Simulation summary

Na3FeP2 in Ibam | r2SCAN | unit cell volume 507.8 Å³ | number of formula units Z 4 | volume per atom 21.16 Å³
Zr3AlSe in Cmcm | PBEsol | unit-cell volume (20 atoms) 417.7 Å³